Mn2RuSn (space group #119) was studied in r2SCAN meta-GGA, where its total spin moment equals 0.00 μB per formula unit.
Within LDA+U, Mn2HfWO8 (space group #65) (remark: not the ground state) is found to have a net magnetic moment per f.u. of 8.00 Bohr magnetons.
KLiGeF6 (space group #163) was studied in HSEsol, where its total magnetic moment equals 0.00 μB/formula unit.
Within r2SCAN+U, copper(I) perrhenate (space group #152) is found to have a total magnetic moment of 0.00 μB/formula unit.
Within HSEsol, In3Al8BiSb12 (space group #1) is found to have a net magnetic moment of 0.00 μB/formula unit.
Within r2SCAN+rVV10, Cu2MoTe4 (space group I-42m) is found to have a magnetic moment of 0.00 μB/formula unit.
ZrNbNi6 (space group #25) was studied in r2SCAN meta-GGA, where its total spin moment equals 0.00 μB per formula unit.
Hf5Tl2B8 (space group P-6m2) was studied in GGA-PBEsol, where its magnetic moment equals 0.00 μB per formula unit.
hexagonal gadolinium sesquioxide was studied in GGA-PBEsol (remark: other calculations of this phase find no net moment), where its net magnetic moment equals 14.0 μB per formula unit.
Within HSE06 hybrid DFT, antimonic oxide (space group #4) is found to have a total spin moment of 0.00 μB per formula unit.
Within r2SCAN meta-GGA, 2H-CuGaO2 (space group P63/mmc) is found to have a magnetic moment of 0.00 μB/formula unit.
Within r2SCAN meta-GGA, BaPtSi3 (space group #107) is found to have a net magnetic moment of 0.00 μB per formula unit.